DFT results

| Compound | Symmetry | Theory | Remark | Net moment [μB per formula unit] |
|---|---|---|---|---|
| VFe2Pt3 | P4/mmm | DFT-PBEsol | other calculations of this phase find no net moment | 6.12 |
| Sr2MgIn | Cmcm | DFT-r2SCAN | - | 0.57 |
| Li2ZnGeO4 | Pc | DFT-r2SCAN | - | 0.00 |
| HfTe4 | P21/m | DFT-HSE06 | - | 0.00 |